Calculated properties

In experiments on NbC (Fm-3m), the mean surface energy is 2.35 J/m². Within r²SCAN, a (101̄0)-oriented surface of hexagonal niobium(IV) carbide (P6₃/mmc) (terminated by 0.5 Nb (out of NbC) over C (out of NbC), Nb (out of NbC), Nb₀.₅C (out of NbC) and NbC) is found to have a surface energy of 2.15 J/m2.
A (011̄1)-oriented surface of trigonal HfTaN (P3m1) was studied in GGA-PBEsol, where its surface energy equals 2.21 J/m2.
Within GGA-PBEsol, a (100)-oriented surface of orthorhombic LaPd₂Ga (Pnma) is found to have a surface energy of 1.27 J/m2.
A (011)-oriented surface of orthorhombic Ta₃Mo (Immm) was studied in r²SCAN, where its surface energy equals 2.99 J/m2.
Within r²SCAN, a (101̄1)-oriented surface of hexagonal ScV₆Ge₆ (P6/mmm) is found to have a surface energy of 1.97 J/m2.
Within r²SCAN, a (101̄)-oriented surface of monoclinic LuTa₂C₃ (C2/m) is found to have a surface energy of 1.54 J/m2.
A (100)-oriented surface of beta-copper gallium oxide (terminated by O over Ga, O and Cu) was studied in r²SCAN, where its surface energy equals 0.85 J/m2.
Within r²SCAN, the (01-1) surface of NiCo3Sn6Te6 (P1) is found to have a surface energy of 0.69 J/m2.
The (001) surface of Mg5Rh6Cu (Immm) (19.4 Å film) was studied in PET-MAD-S 1.6 (machine-learned potential), where its surface energy equals 1.80 J/m2.
Within r²SCAN, the (20-1) surface of RhIr5B4 (C2/m) (ending in half a plane of Rh over IrB) is found to have a surface energy of 2.68 J/m2.
A (010)-oriented surface of monoclinic MgBe₂Se₃ (Cc) was studied in r²SCAN, where its surface energy equals 0.52 J/m2.
A (131̄)-oriented surface of monoclinic copper germanium sulfide was studied in r²SCAN+rVV10 (remark: may be polar), where its surface energy equals 0.62 J/m2.
Within r²SCAN, the (001) surface of SrAg2GeS4 (I222) (remark: perhaps lowered by a distortion) is found to have a surface energy of 0.39 J/m2.
Within r²SCAN, a (100)-oriented surface of cubic Ti₁₂Fe₁₂N₅ (F4̄3m) is found to have a surface energy of 2.67 J/m2.
Within r²SCAN, a (100)-oriented surface of tetragonal AlZrSbO₆ (P4₂nm) (terminated by 3 O over AlZrSb) is found to have a surface energy of 1.39 J/m2.
Within r²SCAN, the (01-12) surface of Cu3TeS3Cl (R3m) (remark: may be polar) is found to have a surface energy of 0.29 J/m2.
The (110) surface of Ta4NbMo5 (P4/mmm) (6.8 Å film) was studied in HSE (remark: doubtful: it includes the strain energy of another functional's geometry), where its surface energy equals 3.09 J/m2.
Within r²SCAN, the (01-1) surface of MgAl4Te7 (P1) (remark: may be polar) is found to have a surface energy of 0.40 J/m2.
Within MACE-MPA-0 (machine-learned potential), a (110)-oriented surface of tetragonal Hf₂Zr₂NbN₅ (I4mm) (6.7 Å thick film) is found to have a surface energy of 1.35 J/m2.
Within r²SCAN, the (100) surface of Ba2WO5 (Pnma) (ending in BaO2 (out of BaWO2) over O, W (out of BaWO2) and BaO) is found to have a surface energy of 0.60 J/m2.
Within r²SCAN, a (310)-oriented surface of cubic Ac₄AsP₃ (Pm3̄m) is found to have a surface energy of 0.85 J/m2.
Within r²SCAN, a (102)-oriented surface of tetragonal MgGaAlSiN₄ (I4̄) is found to have a surface energy of 2.32 J/m2.
A (001)-oriented surface of tetragonal Ag₂CuTaTe₄ (P4̄2m) was studied in r²SCAN, where its surface energy equals 0.35 J/m2.
Within r²SCAN, the (113) surface of Sc3Ni3Ga (Cmcm) (no spin) is found to have a surface energy of 1.63 J/m2.